First-principles data

Compound & Symmetry & Functional & Remark & Result \\
\hline
Ta$_6$V$_7$ & #166 & r2SCAN & - & unit-cell volume (hexagonal axes, Z = 3) 607.6 Å³; volume per atom 15.58 Å³ \\
V5Mo4 & I4/mmm & r2SCAN+D3(BJ)-ATM & - & unit-cell volume 253.8 Å³; number of formula units Z 2 \\
Li$_3$SbSe$_4$ & #33 & r2SCAN+rVV10 & - & unit-cell volume 787.5 Å³; number of formula units Z 4; volume per atom 24.61 Å³ \\
Rh2GaAl & P4/mmm & r2SCAN & - & unit-cell volume 53.40 Å³; number of formula units Z 1 \\
tantala & #139 & r2SCAN+rVV10 & - & unit-cell volume (112 atoms) 1576 Å³ \\
Nb$_2$Ta$_3$W$_3$ & #71 & PET-OMat-S (machine-learned potential) & - & unit-cell volume (Z = 2) 277.9 Å³ \\
RuCo5 & P2/m & PBE & - & unit-cell volume (Z = 1) 69.26 Å³; volume per atom 11.54 Å³ \\
Pt$_3$S$_3$Se$_2$Te & #8 & r2SCAN+D3(BJ) & - & unit-cell volume (18 atoms) 361.8 Å³ \\
HfLa$_2$N$_2$O$_4$Zr & #5 & MACE-MPA-0+D3(BJ) (machine-learned potential) & - & unit-cell volume 279.0 Å³; number of atoms in the cell 20 \\
MnNb$_5$ & #65 & HSE12+SOC & doubtful: it relaxed to a cell whose proportions differ from the given one's by over 8% & unit-cell volume 200.6 Å³; number of formula units Z 2; volume per atom 16.72 Å³ \\
CaPbY4O8 & F-43m & PBEsol & - & unit-cell volume (56 atoms) 894.6 Å³; volume per atom 15.97 Å³ \\
CaMn$_4$Si$_2$ & #136 & r2SCAN & - & unit-cell volume (Z = 2) 234.4 Å³; volume per atom 16.74 Å³ \\